Simulation summary

| compound | symmetry | case | method | remark | result |
|---|---|---|---|---|---|
| Ti3Ru2Ir | P4/mmm, #123 | - | PET-MAD-S 1.6 (machine-learned potential) | - | volume 15 Å³ per atom |
| Y5Ni2Bi | I4/mcm, #140 | - | DFT (r2SCAN) | - | calculated band gap Eg 0.0 eV |
| non-crystalline 83.9ZnO–7.5In2O3–8.6SnO2 (mol%) | - | - | r2SCAN+rVV10 | a learned potential made the glass | κ_min (Cahill-Pohl, 300 K) 0.93 W/(m·K); Cahill-Pohl lower limit to the thermal conductivity at high T 1.0 W/(m·K); longitudinal sound velocity 5.09 km/s; transverse acoustic velocity 2.50 km/s |
| Ag2CdGeSe4 | I-4, #82 | - | hybrid DFT (HSE06) | - | ΔHf -0.4 eV/atom |
| non-crystalline 43.9Al2O3–28.8HfO2–14.4ZrO2–12.9SrO (mol%) | - | - | r2SCAN+rVV10 | a learned potential made the glass | mass density 5.166 g/cc; Young's modulus 142.890 GPa; avg. CN of cations 5.453; mean nearest-neighbour bond distance 2.022 angstrom; formation energy per atom -3.412 eV/atom |
| TlNBr | P21/c, #14 | - | r2SCAN+rVV10 shifted to the HSE06 gap | - | direct absorption edge (α = 1 μm⁻¹) 3.81 eV; calculated energy difference ΔE (absorption onset minus band gap) 0.07 eV; direct absorption edge (α = 10 μm⁻¹) 4.14 eV; direct absorption coefficient at 589 nm 0.00 per μm; photovoltaic efficiency limit of a 0.5 μm film from direct optical transitions 0.2 % |
| Yb2RuOsO6 | C2/m, #12 | - | DFT (r2SCAN) | - | net magnetization 0.40 T; spin polarization P at the Fermi energy -100 % |
| Ba2CeMnO5 | Pnma, #62 | - | r2SCAN+U | - | site magnetic moment (max.) 3.86 Bohr magnetons; net magnetization 0.00 T; E(lowest non-FM order) − E(FM) -56 meV per magnetic atom |
| CaTa2O3(PO4)2 | C2/c, #15 | mobile holes (h⁺) | HSE06 + spin-orbit coupling | - | Seebeck coefficient at 300 K and a carrier concentration of 1e+18 cm⁻³ 638 μV/K; Seebeck coefficient at 300 K and a carrier concentration of 1e+19 cm⁻³ 440 μV/K; Seebeck coefficient at 300 K and a carrier concentration of 1e+20 cm⁻³ 245 μV/K; Seebeck coefficient at 300 K and a carrier concentration of 1e+21 cm⁻³ 70 μV/K |
| Hf2Co2Ag | P4/mbm, #127 | - | DFT-PBEsol | - | lowest optical phonon frequency at Γ (imaginary shown as negative) 71.95 cm^-1 |
| Ca2N/PtTe2 monolayer junction | - | - | r2SCAN+rVV10 with HSE06 band edges | this method failed a lab check: a barrier's change between two contacts, against spectra | ΦBn 0.629 eV; ΦBp 0.0219 eV |
| Ni3Pt | Pnma, #62 | - | DFT (r2SCAN) | - | magnitude of the Pt spin magnetic moment with spin-orbit coupling 0.30 Bohr magnetons; net spin magnetic moment including spin–orbit interaction 2.73 μB per formula unit |
| Zn8SSe4Te3 | Pm | - | DFT (r2SCAN) | - | calculated maximum gap around the Fermi energy 1.050 eV; calculated ε(lowest unoccupied) − ε(highest occupied) 1.050 eV |
| YAu2 | I4/mmm | Y 3d core level, reference: yttrium, in space group 194 | DFT (r2SCAN) | - | Fermi-level-referenced binding energy (BE) 156.37 eV; BE shift 0.57 eV; initial-state contribution to the binding energy shift 0.13 eV; final-state screening contribution to the chemical shift 0.44 eV |
| SrFe2O(BO3)2 | R32, #155 | - | r2SCAN+U | - | magnetic moment 0.0 μ_B/atom |
| Y3Mg3Cu2Ga | P-62m, #189 | - | DFT (r2SCAN) | - | 4d orbital population per Y atom (occupied states) 2.3; occupied Y 4d band center relative to the Fermi level -1.65 eV; 3d orbital population per Cu atom (occupied states) 9.7; occupied Cu 3d band center relative to the Fermi level -3.09 eV; 4s orbital population per Ga atom (occupied states) 1.5; occupied Ga 4s band center relative to the Fermi level -6.55 eV |
| Mg2CdZn3O6 | P3m1, #156 | - | DFT-PBEsol | - | ΔHf -1.8 eV/atom |
| Al0.254Cu0.746 | Fm-3m, #225 | random mixed crystal | DFT (r2SCAN) | - | mixing enthalpy -128.6 meV/atom; interaction parameter of mixing Ω_mix -0.679 eV per shared site; ρ 7.38 g/cc; departure of the cell volume from Vegard's law (positive if larger) -2.2 % |
| Ba3Si4 | P42/mnm | electrons | r2SCAN + spin-orbit coupling | The undoped crystal's own electrons and holes change the coefficient by 10 μV/K or more up to 10¹⁹ per cm³ at 300 K, up to 10²⁰ at 600 K and up to 10²⁰ at 900 K, and the second set's often at heavier doping and lower temperature too. Those values hang on the gap, and on giving electrons and holes the same relaxation time. r2SCAN usually makes a gap too narrow. HSE06 gives these bands a gap of 0.33 eV | Seebeck coefficient at 300 K and a carrier concentration of 1e+18 cm⁻³ -90 μV/K; Seebeck coefficient at 300 K and a carrier concentration of 1e+19 cm⁻³ -174 μV/K; Seebeck coefficient at 300 K and a carrier concentration of 1e+20 cm⁻³ -88 μV/K; Seebeck coefficient at 300 K and a carrier concentration of 1e+21 cm⁻³ -57 μV/K |
| LaAg2Al5 | Immm | - | DFT (r2SCAN) | - | modulus of rigidity (G) 43.9 GPa; Young's modulus 113 GPa; negative ratio of transverse to axial strain 0.28; ρ 5.20 g/cc; K 86.7 GPa; AU 0.18 |
| Ag2Ga2TeS3 | C2, #5 | Si_Ga defect | hybrid DFT (HSE06) | - | (+/0) charge transition level above the VBM 1.89 eV; (+/0) charge transition level below the CBM 0.02 eV |
| BiTiNbO6 | P1, #1 | - | DFT (r2SCAN) | - | stiffness matrix element C11 186 GPa; stiffness matrix element C12 78.3 GPa; stiffness matrix element C13 102 GPa; stiffness matrix element C22 170 GPa; stiffness matrix element C23 71.9 GPa; stiffness matrix element C33 224 GPa |
| RbLiScBr5 | C2/c, #15 | - | r2SCAN+rVV10 | - | volume 31 Å³ per atom |
| CsKMg2As2 | P4mm | - | r2SCAN+rVV10 shifted to the HSE06 gap | - | calculated energy difference ΔE (absorption onset minus band gap) 0.14 eV; direct absorption edge (α = 10 μm⁻¹) 2.90 eV; direct absorption coefficient at 589 nm 2.1 per μm; photovoltaic efficiency limit of a 0.5 μm film from direct optical transitions 21.1 % |